Calculated properties

Calculations on GaIn2Al3N2As4 [No. 8] with r²SCAN yield a unit cell volume of 477.8 Å³ and a number of formula units Z of 2.

Calculations on Li2SnO3 (lithium metastannate) [No. 36] with rigid-ion Morse (force field) (remark: doubtful: it relaxed to a cell whose proportions differ from the given one's by over 8%) yield a unit cell volume (24 atoms) of 285.2 Å³.

Calculations on Ga3ZnON3 [No. 31] with r²SCAN yield a unit cell volume of 183.7 Å³ and a number of formula units Z of 2.

Calculations on BaK4I6 [No. 167] with r²SCAN+rVV10 yield a unit cell volume (hexagonal axes, Z = 6) of 2959 Å³.

Calculations on Sc2In2AlBN6 [Cm] with GGA-PBE yield a unit cell volume (Z = 4) of 595.2 Å³ and a volume per atom of 12.40 Å³.

Calculations on Sr2P2O7 (strontium diphosphate) [No. 12] with r²SCAN+D3(BJ)-ATM yield a unit cell volume (22 atoms) of 321.6 Å³ and a volume per atom of 14.62 Å³.

With r²SCAN, we obtain for MoWGeSi3 [No. 38] a unit cell volume of 165.8 Å³ and a number of formula units Z of 2.

With MACE-MPA-0 (machine-learned potential), we obtain for ordered Cd0.25Hg0.75Se0.5Te0.5 [No. 160] a unit cell volume (hexagonal axes) of 812.1 Å³ and a number of atoms in the cell of 24.

Calculations on Cu2In3Sn [Fmm2] with GGA-PBEsol yield a unit cell volume (24 atoms) of 463.4 Å³ and a volume per atom of 19.31 Å³.

With r²SCAN, we obtain for Pt4MoTi [No. 47] a unit cell volume of 91.20 Å³, a number of atoms in the cell of 6 and a volume per atom of 15.20 Å³.

Calculations on AlLuY2S6 [No. 146] with r²SCAN yield a unit cell volume (hexagonal axes) of 677.6 Å³ and a number of atoms in the cell of 30.

With r²SCAN+rVV10, we obtain for GeSeBr2 [No. 52] a unit cell volume of 502.1 Å³ and a number of formula units Z of 4.

With r²SCAN, we obtain for Nb2Bi4PbO11Te [No. 26] a unit cell volume (38 atoms) of 600.8 Å³ and a volume per atom of 15.81 Å³.

Calculations on antiperovskite Ca3SnO [Pm-3m] with GGA-PBEsol yield a unit cell volume of 108.8 Å³, a number of atoms in the cell of 5 and a volume per atom of 21.76 Å³.

Calculations on NaH (sodium hydride) [No. 225] with GGA-PBE yield a unit cell volume of 114.5 Å³ and a number of formula units Z of 4.

Calculations on TlCdInI2Br4 [C2] with r²SCAN yield a unit cell volume (18 atoms) of 671.0 Å³.